cubic hafnium disulfide in #227, Nb dopant on a Hf site (Nb_{Hf}) by HSE06 => E(+1/0) - E_VBM 1.02 eV, E_CBM - E(+1/0) 0.41 eV, E(0/-1) - E_VBM 1.39 eV, E_CBM - E(0/-1) 0.04 eV
monoclinic zirconium dioxide in #14, F dopant on an O site (F_{O}), site 4e at 0.43 0.17 0.66 by DD-RSH-CAM (remark: further charges may be stable) => E(+1/0) - E_VBM 5.82 eV, E_CBM - E(+1/0) 0.46 eV
monoclinic BiIn2GaS6 in #11, vacancy on the Bi sublattice (V_{Bi}) by r²SCAN+rVV10 with HSE06 band edges => E(+3/+2) - E_VBM 0.23 eV, E_CBM - E(+3/+2) 2.48 eV, E(+2/+1) - E_VBM 0.39 eV, E_CBM - E(+2/+1) 2.33 eV, E(+1/-1) - E_VBM 1.43 eV, E_CBM - E(+1/-1) 1.29 eV
tetragonal AgMg2GaTe4 in #121, F dopant on a Te site (F_{Te}) by r²SCAN+rVV10 with HSE06 band edges (remark: further charges may be stable) => E(+1/-1) - E_VBM 1.18 eV, E_CBM - E(+1/-1) 0.99 eV
xenotime yttrium phosphate, Ni dopant on an Y site (Ni_{Y}) by HSE06 => E(-2/-3) - E_VBM 7.78 eV, E_CBM - E(-2/-3) 0.05 eV
4H-SiC in P63mc, N on C's site next to Si on C's site by r2SCAN => E(+1/-1) - E_VBM 2.66 eV
monoclinic Y4TiO4Se4 in #12, vacancy on the O sublattice (V_{O}), site 4i at 0.32 0 0.59 by r²SCAN with HSE06 band edges (remark: further charges may be stable; By its imaginary polar vibration the perfect crystal would distort at 0 K, and these numbers are for the undistorted form) => E(+2/+1) - E_VBM 1.18 eV, E_CBM - E(+2/+1) 0.01 eV, E(+1/0) - E_VBM 1.19 eV, E_CBM - E(+1/0) 0.00 eV
rhombohedral KTlO2 in #166, N dopant on an O site (N_{O}) by r²SCAN with HSE06 band edges => E(+3/+2) - E_VBM 1.06 eV, E_CBM - E(+3/+2) 1.02 eV, E(0/-1) - E_VBM 1.52 eV, E_CBM - E(0/-1) 0.55 eV